Formula, Symmetry, Functional, Remark, Result
chalcopyrite cadmium silicon diarsenide, -, r2SCAN, -, unit cell volume 383.5 Å³; number of formula units Z 4
fluorite-type platinum dialuminide, Fm-3m, MEAM (force field), -, unit cell volume (Z = 4) 211.4 Å³
La5Ge3, P63/mcm, SevenNet-l3i5 (machine-learned potential), -, unit cell volume (Z = 2) 492.5 Å³
intermetallic BaIr, R-3m, PBEsol, -, "unit cell volume (hexagonal axes, Z = 6) 433.8 Å³"
Sn4Cd4S4TeSe3, Fmm2, r2SCAN, -, unit cell volume 1585 Å³; number of atoms in the cell 64
hafnium zirconium vanadium nitride HfZrVN3, P3m1, PBE, doubtful, unit cell volume (6 atoms) 65.48 Å³; volume per atom 10.91 Å³
Ti2CSi, Imm2, r²SCAN+rVV10+SOC, -, unit cell volume 97.48 Å³; number of formula units Z 2
rock-salt ScS, Fm-3m, PBE, -, unit cell volume 142.3 Å³; number of atoms in the cell 8; volume per atom 17.79 Å³
Sc2Lu2S4BrCl3, Fmm2, HSE06+D3, -, unit cell volume 1241 Å³; number of formula units Z 4
intermetallic Rh3Cu2, R-3m, MACE-MPA-0 (machine-learned potential), -, unit cell volume (hexagonal axes) 202.0 Å³; number of atoms in the cell 15
Bi4PO4I, C2/m, MACE-MPA-0 (machine-learned potential), -, unit cell volume (20 atoms) 428.6 Å³
Al4CdAs4S, R3m, PBEsol, -, "unit cell volume (hexagonal axes, Z = 3) 696.1 Å³; volume per atom 23.20 Å³"
scandium orthotantalate, Cmc21, PBE, -, unit cell volume (Z = 4) 314.3 Å³
Nb2Ru, P-3m1, PET-OMat-S (machine-learned potential), -, unit cell volume (Z = 2) 100.2 Å³
TiO2, Fd-3m, r2SCAN, -, unit cell volume (24 atoms) 581.3 Å³; volume per atom 24.22 Å³
intermetallic Li2LaPd2, Fmmm, r²SCAN+SOC, -, unit cell volume 392.1 Å³; number of formula units Z 4; volume per atom 19.61 Å³